Task: estimate the Boltzmann equation in PET-MAD, on a structure that the potential relaxed and DFT didn't result for trigonal ZnAlON (space group P3m1) (temperature: 300, grain: 20).
Answer: average lattice thermal conductivity at room temperature from the Boltzmann transport equation with a machine-learned potential 43.97 W/m·K, lattice thermal conductivity along the most conductive direction at room temperature from the Boltzmann transport equation with a machine-learned potential 54.03 W/m·K, smallest principal value of the MLIP-based BTE lattice thermal conductivity tensor at room temperature 23.87 W/m·K, ratio of κL along the most conductive direction to that along the least conductive at room temperature (Boltzmann transport, ML interatomic potential) 2.26, Tr(κL)/3 of the isotope-pure crystal at room temperature from the phonon Boltzmann equation with an ML interatomic potential 46.50 W/m·K and MLIP-predicted mean relative line width of the phonon modes at room temperature from the Peierls-Boltzmann equation 0.74 %

Q: What does Boltzmann equation in PET-MAD, on a structure that the potential relaxed and DFT didn't give for hexagonal La3Cu4ScO8 (space group P6_3/mmc) (temperature: 300)?
A: The average lattice thermal conductivity at room temperature from the Boltzmann transport equation with a machine-learned potential is 3.21 W/m·K, the lattice thermal conductivity along the most conductive direction at room temperature from the Boltzmann transport equation with a machine-learned potential is 3.58 W/m·K, the smallest principal value of the MLIP-based BTE lattice thermal conductivity tensor at room temperature is 3.03 W/m·K, the ratio of κL along the most conductive direction to that along the least conductive at room temperature (Boltzmann transport, ML interatomic potential) is 1.18, the Tr(κL)/3 of the isotope-pure crystal at room temperature from the phonon Boltzmann equation with an ML interatomic potential is 3.30 W/m·K and the MLIP-predicted mean relative line width of the phonon modes at room temperature from the Peierls-Boltzmann equation is 3.61 %.

Q: What does Boltzmann equation in PET-MAD, on a structure that the potential relaxed and DFT didn't give for tetragonal Ca4MgPdSi2 (space group I4/mcm) (temperature: 300) (remark: without scattering by electrons; metallic, and in good metals electrons carry most of the heat; the lattice part leaves out scattering by electrons, so may be too high)?
A: The average lattice thermal conductivity at room temperature from the Boltzmann transport equation with a machine-learned potential is 2.65 W/m·K, the lattice thermal conductivity along the most conductive direction at room temperature from the Boltzmann transport equation with a machine-learned potential is 4.22 W/m·K, the smallest principal value of the MLIP-based BTE lattice thermal conductivity tensor at room temperature is 1.86 W/m·K, the ratio of κL along the most conductive direction to that along the least conductive at room temperature (Boltzmann transport, ML interatomic potential) is 2.27, the Tr(κL)/3 of the isotope-pure crystal at room temperature from the phonon Boltzmann equation with an ML interatomic potential is 2.79 W/m·K and the aa component of the lattice thermal conductivity tensor at room temperature (phonon Boltzmann equation, ML interatomic potential) is 1.86 W/m·K.

Task: estimate the Boltzmann equation in PET-MAD, on a structure that the potential relaxed and DFT didn't result for orthorhombic ThHf2N4 (space group Pnma) (temperature: 300).
Answer: average lattice thermal conductivity at room temperature from the Boltzmann transport equation with a machine-learned potential 6.63 W/m·K, lattice thermal conductivity along the most conductive direction at room temperature from the Boltzmann transport equation with a machine-learned potential 10.35 W/m·K, smallest principal value of the MLIP-based BTE lattice thermal conductivity tensor at room temperature 4.66 W/m·K, ratio of κL along the most conductive direction to that along the least conductive at room temperature (Boltzmann transport, ML interatomic potential) 2.22, Tr(κL)/3 of the isotope-pure crystal at room temperature from the phonon Boltzmann equation with an ML interatomic potential 6.65 W/m·K and MLIP-predicted mean relative line width of the phonon modes at room temperature from the Peierls-Boltzmann equation 1.89 %

Task: estimate the Boltzmann equation in PET-MAD, on a structure that the potential relaxed and DFT didn't result for hexagonal YN (space group P6_3/mmc) (temperature: 300).
Answer: average lattice thermal conductivity at room temperature from the Boltzmann transport equation with a machine-learned potential 53.76 W/m·K, lattice thermal conductivity along the most conductive direction at room temperature from the Boltzmann transport equation with a machine-learned potential 80.36 W/m·K, smallest principal value of the MLIP-based BTE lattice thermal conductivity tensor at room temperature 40.46 W/m·K, ratio of κL along the most conductive direction to that along the least conductive at room temperature (Boltzmann transport, ML interatomic potential) 1.99, Tr(κL)/3 of the isotope-pure crystal at room temperature from the phonon Boltzmann equation with an ML interatomic potential 53.77 W/m·K and MLIP-predicted mean relative line width of the phonon modes at room temperature from the Peierls-Boltzmann equation 1.16 %

Q: What does Boltzmann equation in PET-OMAD, on a structure that the potential relaxed and DFT didn't give for monoclinic AgPtO2 (space group P2/m) (temperature: 300)?
A: The average lattice thermal conductivity at room temperature from the Boltzmann transport equation with a machine-learned potential is 7.05 W/m·K, the lattice thermal conductivity along the most conductive direction at room temperature from the Boltzmann transport equation with a machine-learned potential is 12.89 W/m·K, the smallest principal value of the MLIP-based BTE lattice thermal conductivity tensor at room temperature is 2.05 W/m·K, the ratio of κL along the most conductive direction to that along the least conductive at room temperature (Boltzmann transport, ML interatomic potential) is 6.30, the Tr(κL)/3 of the isotope-pure crystal at room temperature from the phonon Boltzmann equation with an ML interatomic potential is 7.12 W/m·K and the MLIP-predicted mean relative line width of the phonon modes at room temperature from the Peierls-Boltzmann equation is 6.17 %.

Task: estimate the Boltzmann equation in PET-MAD, on a structure that the potential relaxed and DFT didn't result for monoclinic Cu3O4 (space group P2_1/c) (temperature: 300).
Answer: average lattice thermal conductivity at room temperature from the Boltzmann transport equation with a machine-learned potential 48.61 W/m·K, lattice thermal conductivity along the most conductive direction at room temperature from the Boltzmann transport equation with a machine-learned potential 81.08 W/m·K, smallest principal value of the MLIP-based BTE lattice thermal conductivity tensor at room temperature 32.28 W/m·K, ratio of κL along the most conductive direction to that along the least conductive at room temperature (Boltzmann transport, ML interatomic potential) 2.51, Tr(κL)/3 of the isotope-pure crystal at room temperature from the phonon Boltzmann equation with an ML interatomic potential 50.84 W/m·K and MLIP-predicted mean relative line width of the phonon modes at room temperature from the Peierls-Boltzmann equation 0.47 %

Task: estimate the Boltzmann equation in PET-OMat, on a structure that the potential relaxed and DFT didn't result for cubic ZnGa2O4 (space group Fd-3m) (temperature: 300).
Answer: average lattice thermal conductivity at room temperature from the Boltzmann transport equation with a machine-learned potential 18.44 W/m·K, lattice thermal conductivity along the most conductive direction at room temperature from the Boltzmann transport equation with a machine-learned potential 18.44 W/m·K, smallest principal value of the MLIP-based BTE lattice thermal conductivity tensor at room temperature 18.44 W/m·K, ratio of κL along the most conductive direction to that along the least conductive at room temperature (Boltzmann transport, ML interatomic potential) 1.00, Tr(κL)/3 of the isotope-pure crystal at room temperature from the phonon Boltzmann equation with an ML interatomic potential 18.69 W/m·K and MLIP-predicted mean relative line width of the phonon modes at room temperature from the Peierls-Boltzmann equation 1.70 %
When it is measured, the thermal conductivity is 22.1 W/(m K) (spinel, single crystal, 298 K).

Q: What does Boltzmann equation in PET-OMat, on a structure that the potential relaxed and DFT didn't give for cubic Lu3CrO6 (space group Ia-3) (temperature: 300)?
A: The average lattice thermal conductivity at room temperature from the Boltzmann transport equation with a machine-learned potential is 9.63 W/m·K, the lattice thermal conductivity along the most conductive direction at room temperature from the Boltzmann transport equation with a machine-learned potential is 9.63 W/m·K, the smallest principal value of the MLIP-based BTE lattice thermal conductivity tensor at room temperature is 9.63 W/m·K, the ratio of κL along the most conductive direction to that along the least conductive at room temperature (Boltzmann transport, ML interatomic potential) is 1.00, the Tr(κL)/3 of the isotope-pure crystal at room temperature from the phonon Boltzmann equation with an ML interatomic potential is 9.63 W/m·K and the MLIP-predicted mean relative line width of the phonon modes at room temperature from the Peierls-Boltzmann equation is 1.46 %.

Q: What does Boltzmann equation in PET-MAD, on a structure that the potential relaxed and DFT didn't give for rhombohedral ThZr6Ni7In3PbBi3 (space group R3) (temperature: 300)?
A: The average lattice thermal conductivity at room temperature from the Boltzmann transport equation with a machine-learned potential is 4.60 W/m·K, the lattice thermal conductivity along the most conductive direction at room temperature from the Boltzmann transport equation with a machine-learned potential is 4.76 W/m·K, the smallest principal value of the MLIP-based BTE lattice thermal conductivity tensor at room temperature is 4.52 W/m·K, the ratio of κL along the most conductive direction to that along the least conductive at room temperature (Boltzmann transport, ML interatomic potential) is 1.05, the Tr(κL)/3 of the isotope-pure crystal at room temperature from the phonon Boltzmann equation with an ML interatomic potential is 4.62 W/m·K and the MLIP-predicted mean relative line width of the phonon modes at room temperature from the Peierls-Boltzmann equation is 0.86 %.

Q: What does Boltzmann equation in PET-MAD, on a structure that the potential relaxed and DFT didn't give for trigonal CaPtTeO6 (space group P312) (temperature: 300)?
A: The average lattice thermal conductivity at room temperature from the Boltzmann transport equation with a machine-learned potential is 12.55 W/m·K, the lattice thermal conductivity along the most conductive direction at room temperature from the Boltzmann transport equation with a machine-learned potential is 16.55 W/m·K, the smallest principal value of the MLIP-based BTE lattice thermal conductivity tensor at room temperature is 4.56 W/m·K, the ratio of κL along the most conductive direction to that along the least conductive at room temperature (Boltzmann transport, ML interatomic potential) is 3.63, the Tr(κL)/3 of the isotope-pure crystal at room temperature from the phonon Boltzmann equation with an ML interatomic potential is 12.76 W/m·K and the MLIP-predicted mean relative line width of the phonon modes at room temperature from the Peierls-Boltzmann equation is 0.76 %.

Q: What does Boltzmann equation in PET-MAD, on a structure that the potential relaxed and DFT didn't give for hexagonal NaTaTe2 (space group P6_3/mmc) (temperature: 300)?
A: The average lattice thermal conductivity at room temperature from the Boltzmann transport equation with a machine-learned potential is 4.39 W/m·K, the lattice thermal conductivity along the most conductive direction at room temperature from the Boltzmann transport equation with a machine-learned potential is 5.66 W/m·K, the smallest principal value of the MLIP-based BTE lattice thermal conductivity tensor at room temperature is 1.85 W/m·K, the ratio of κL along the most conductive direction to that along the least conductive at room temperature (Boltzmann transport, ML interatomic potential) is 3.07, the Tr(κL)/3 of the isotope-pure crystal at room temperature from the phonon Boltzmann equation with an ML interatomic potential is 4.43 W/m·K and the MLIP-predicted mean relative line width of the phonon modes at room temperature from the Peierls-Boltzmann equation is 1.50 %.

Task: estimate the Boltzmann equation in PET-MAD, on a structure that the potential relaxed and DFT didn't result for triclinic Pb2GeTa4O13 (space group P1) (temperature: 300).
Answer: average lattice thermal conductivity at room temperature from the Boltzmann transport equation with a machine-learned potential 1.64 W/m·K, lattice thermal conductivity along the most conductive direction at room temperature from the Boltzmann transport equation with a machine-learned potential 1.89 W/m·K, smallest principal value of the MLIP-based BTE lattice thermal conductivity tensor at room temperature 1.41 W/m·K, ratio of κL along the most conductive direction to that along the least conductive at room temperature (Boltzmann transport, ML interatomic potential) 1.34, Tr(κL)/3 of the isotope-pure crystal at room temperature from the phonon Boltzmann equation with an ML interatomic potential 1.65 W/m·K and MLIP-predicted mean relative line width of the phonon modes at room temperature from the Peierls-Boltzmann equation 3.34 %

Q: What does Boltzmann equation in PET-MAD, on a structure that the potential relaxed and DFT didn't give for orthorhombic ordered Mg0.75Zn0.25S (space group Pmn2_1) (temperature: 300)?
A: The average lattice thermal conductivity at room temperature from the Boltzmann transport equation with a machine-learned potential is 15.28 W/m·K, the lattice thermal conductivity along the most conductive direction at room temperature from the Boltzmann transport equation with a machine-learned potential is 16.04 W/m·K, the smallest principal value of the MLIP-based BTE lattice thermal conductivity tensor at room temperature is 13.84 W/m·K, the ratio of κL along the most conductive direction to that along the least conductive at room temperature (Boltzmann transport, ML interatomic potential) is 1.16, the Tr(κL)/3 of the isotope-pure crystal at room temperature from the phonon Boltzmann equation with an ML interatomic potential is 16.03 W/m·K and the MLIP-predicted mean relative line width of the phonon modes at room temperature from the Peierls-Boltzmann equation is 0.73 %.

Task: estimate the Boltzmann equation in PET-MAD, on a structure that the potential relaxed and DFT didn't result for orthorhombic ZnInAl2As3Se (space group Pmm2) (temperature: 300).
Answer: average lattice thermal conductivity at room temperature from the Boltzmann transport equation with a machine-learned potential 14.84 W/m·K, lattice thermal conductivity along the most conductive direction at room temperature from the Boltzmann transport equation with a machine-learned potential 16.67 W/m·K, smallest principal value of the MLIP-based BTE lattice thermal conductivity tensor at room temperature 12.00 W/m·K, ratio of κL along the most conductive direction to that along the least conductive at room temperature (Boltzmann transport, ML interatomic potential) 1.39, Tr(κL)/3 of the isotope-pure crystal at room temperature from the phonon Boltzmann equation with an ML interatomic potential 15.03 W/m·K and MLIP-predicted mean relative line width of the phonon modes at room temperature from the Peierls-Boltzmann equation 0.85 %

Q: What does Boltzmann equation in PET-OMat, on a structure that the potential relaxed and DFT didn't give for Mn3TeO6 (space group R-3) (temperature: 300, grain: 20) (remark: without scattering by spins)?
A: The average lattice thermal conductivity at room temperature from the Boltzmann transport equation with a machine-learned potential is 3.82 W/m·K, the lattice thermal conductivity along the most conductive direction at room temperature from the Boltzmann transport equation with a machine-learned potential is 3.87 W/m·K, the smallest principal value of the MLIP-based BTE lattice thermal conductivity tensor at room temperature is 3.73 W/m·K, the ratio of κL along the most conductive direction to that along the least conductive at room temperature (Boltzmann transport, ML interatomic potential) is 1.04, the Tr(κL)/3 of the isotope-pure crystal at room temperature from the phonon Boltzmann equation with an ML interatomic potential is 3.83 W/m·K and the aa component of the lattice thermal conductivity tensor at room temperature (phonon Boltzmann equation, ML interatomic potential) is 3.87 W/m·K.